Fe4CoPt3 [I4/mmm] by r²SCAN => cell volume (16 atoms) 214.1 Å³, volume per atom 13.38 Å³
Ti3SiO8 [P2/m] by PBEsol => unit-cell volume (Z = 1) 116.8 Å³
MgCNi3 [Pm-3m, No. 221] by PBEsol => unit cell volume (Z = 1) 53.74 Å³
Cu7Ir [P4/mmm, No. 123] by PBEsol => conventional cell volume 94.10 Å³, number of atoms in the cell 8
CdZnGeO4 [Pmc21] by HSE06 (remark: doubtful: it relaxed to a cell whose proportions differ from the given one's by over 8%) => unit cell volume (14 atoms) 177.6 Å³
CuMgCaS3 [P-6, No. 174] by MACE-MPA-0 (machine-learned potential) => unit cell volume (6 atoms) 126.8 Å³
GaSb (gallium(III) antimonide) by LDA => volume of the unit cell (Z = 4) 222.1 Å³
Zn2NiCoO4 [C2/m, No. 12] by PBE+U => conventional cell volume (32 atoms) 317.1 Å³
Sn2Ti8Te [C2/m, No. 12] by r²SCAN => volume of the conventional unit cell (22 atoms) 402.4 Å³
SnNpK2Cl8 [P2/m, No. 10] by r²SCAN+U => volume of the conventional unit cell 404.8 Å³, number of atoms in the cell 12, volume per atom 33.73 Å³
Cu2GaBS4 [I-4] by PBEsol => volume of the unit cell 255.2 Å³, number of atoms in the cell 16
Fe4O5 [C2/m, No. 12] by r²SCAN+U => cell volume 203.8 Å³, number of formula units Z 2, volume per atom 11.32 Å³
PtYCaGe [Amm2, No. 38] by r²SCAN => volume of the conventional unit cell (8 atoms) 185.8 Å³, volume per atom 23.22 Å³
W5Nb [P-1, No. 2] by r²SCAN => unit-cell volume 97.19 Å³, number of atoms in the cell 6
Cu8GaSiGe [Imm2] by PBEsol => volume of the unit cell (Z = 2) 273.3 Å³
Sn2Mg4Th3As8 [R-3m, No. 166] by r²SCAN+rVV10 => conventional cell volume (hexagonal axes) 1239 Å³, number of atoms in the cell 51